Simulation summary

rhombohedral Na3LaCl6 [R3, no. 146]; PBEsol; volume of the conventional unit cell (hexagonal axes, 30 atoms) 813.1 Å³; volume per atom 27.10 Å³
tetragonal Hf2ZrInC [P4/mmm, no. 123]; r²SCAN; volume of the unit cell (5 atoms) 92.50 Å³
cubic Li3SrAlTe4 [P-43m, no. 215]; PBE; cell volume 286.9 Å³; number of formula units Z 1
hexagonal RuBNP [P-6m2, no. 187]; LDA (remark: doubtful: it relaxed to a cell whose proportions differ from the given one's by over 8%); cell volume V (Z = 1) 49.69 Å³
tetragonal Mn3Ta2O8 [I41/a, no. 88]; r²SCANh; volume of the conventional unit cell (104 atoms) 1233 Å³
orthorhombic CsCuHfSe2S [Cmcm, no. 63]; r²SCAN+rVV10; conventional cell volume (Z = 4) 596.4 Å³
IrB3 [P-6m2]; r²SCAN; volume of the unit cell 33.99 Å³; number of formula units Z 1
rhombohedral CdSiO3 [R-3c, no. 167]; MACE-MPA-0 (machine-learned potential); cell volume (hexagonal axes) 285.4 Å³; number of formula units Z 6; volume per atom 9.514 Å³
orthorhombic Eu2Rh2Ge [Immm, no. 71]; PBE; conventional cell volume 216.3 Å³; number of atoms in the cell 10
monoclinic Ba3Nb3HO8 [C2/m, no. 12]; r²SCAN; conventional cell volume (Z = 2) 415.8 Å³
monoclinic Ca5B3O9F [Cm, no. 8]; CHGNet 0.3.0 (machine-learned potential); cell volume 466.7 Å³; number of atoms in the cell 36; volume per atom 12.96 Å³
rhombohedral SnGeSb2Se5 [R3m, no. 160]; rVV10; conventional cell volume (hexagonal axes, 27 atoms) 758.7 Å³; volume per atom 28.10 Å³